DFT results

Compound	Symmetry	Case	Theory	Remark	Result
Ca2BiNbO6	C2/m, #12	-	LDA	-	hole mass (harmonic mean over directions) 0.550 m_e
ScAl2CON	R3m	-	r²SCAN	-	net magnetic moment 0.00 μB/atom
MnCo5Ga4	P4/mmm	temperature: 300	r²SCAN	-	share of the heat-carrying phonons' scattering that is by four-phonon collisions at 300 K by the Boltzmann equation in r2SCAN 13.8 %; free path beyond which half of the heat is carried at 300 K by the Boltzmann equation in r2SCAN 15.3 nm
Ca3GdTi4O12	Pm	-	HSE	-	calculated gap of one spin 4.55 eV
ReP3	Pnma, #62	free holes	r²SCAN+SOC	The undoped crystal's own electrons and holes change the coefficient by 10 μV/K or more up to 10¹⁸ per cm³ at 300 K, up to 10²⁰ at 600 K and up to 10²⁰ at 900 K, and the second set's often at heavier doping and lower temperature too. Those values, of which some even have their sign reversed, hang on the gap, and on giving electrons and holes the same relaxation time. r2SCAN usually makes a gap too narrow	Seebeck coefficient at 600 K (doping 1e+18 per cm³) -30 μV/K; Seebeck coefficient at 600 K (doping 1e+19 per cm³) 26 μV/K; Seebeck coefficient at 600 K (doping 1e+20 per cm³) 150 μV/K; Seebeck coefficient at 600 K (doping 1e+21 per cm³) 77 μV/K
BaGeTeO6	P312, #149	-	r²SCAN	-	rms displacement along one axis at 298 K (Ba) 0.092 Å; rms displacement along one axis at 298 K (Ge) 0.070 Å; rms displacement along one axis at 298 K (Te) 0.066 Å; rms displacement along one axis at 298 K (O) 0.088 Å
Sn3S4Te2	P3m1, #156	+2% biaxial strain in the (0001) plane	LDA	-	density of states within about 0.2 eV of the Fermi level 0.235 states/eV per atom
Au8Sn	I4/mmm, #139	-	SOGGA	-	formation energy -0.04 eV/atom
NZP-type BaZr4(PO4)6	-	-	r²SCAN	-	static dielectric constant 11.1
InGa5PSb5	P3m1	-	PET-OMat-S (machine-learned potential)	-	elastic constant C44 23.12 GPa; Poisson's ratio (Hill average) 0.255; Vickers hardness (empirical estimate) 3.897 GPa; longitudinal speed of sound in a polycrystal 3.898 km/s; transverse speed of sound in a polycrystal 2.234 km/s; elastic Debye temperature 239.1 K
RbCl3	Pnma, #62	-	r²SCAN+rVV10	-	shear modulus 5.8 GPa; Young's modulus 15.5 GPa; Poisson ratio 0.33; density 2.75 g/cm³; hydrostatic bulk modulus 15.4 GPa; universal anisotropy index 1.3
TbBe13	Fm-3c, #226	-	r²SCAN	-	field gradient Vzz (Tb) 0.00 ×10²¹ V/m²
Sc5Co4Au	P4/mmm	-	r²SCAN	-	largest spin moment within a sphere 1.29 μB
YFeC2	Cc, #9	-	r²SCAN+SOC	-	magnetic anisotropy constant 0.19 MJ/m³; magnetic anisotropy energy 0.057 meV per magnetic atom
Sr6SnO8	Fm-3m	holes	r²SCAN+SOC	-	Seebeck coefficient at 300 K (doping 1e+18 per cm³) 722 μV/K; Seebeck coefficient at 300 K (doping 1e+19 per cm³) 524 μV/K; Seebeck coefficient at 300 K (doping 1e+20 per cm³) 326 μV/K; Seebeck coefficient at 300 K (doping 1e+21 per cm³) 133 μV/K
Ti2Zn3	P4/m	-	r²SCAN	-	formation energy -0.21 eV/atom